First-principles data

| Crystal | Space group | Case | Theory | Binding energy below the valence band edge [eV] | Core-electron binding energy shift (ΔCEBE) [eV] | Initial-state contribution to the core-level shift [eV] | Final-state contribution to the core-level shift [eV] |
|---|---|---|---|---|---|---|---|
| cubic Al3GaAs4 | P-43m | Ga 2p core level, reference: gallium, in space group 64 | r2SCAN | 1116.42 | 0.02 | -0.64 | 0.65 |